According to r²SCAN, BaPdSn2Sb in I4mm has a magnetic moment of 0.00 μB per formula unit. At the HSE level, Pr2O3 in P-3m1 (remark: other calculations of this phase find no net moment) shows a net moment of 4.0 μB/formula unit. According to r²SCAN, Hf3CS3 in P21/m has a total magnetic moment per formula unit of 0.00 μB. According to HSE06+D3, the sodium molybdenum selenide NaMoSe₂ in #2 has a net magnetic moment of 0.00 μB/formula unit.